First-principles data

Crystal  Theory  Work of separation per unit area [J/m^2]  d_min (film–substrate) [Å]  Interface dipole barrier [eV]
orthorhombic InBr(010)/cubic MgSe2(100) interface  r²SCAN+rVV10  0.35  3.04  -0.32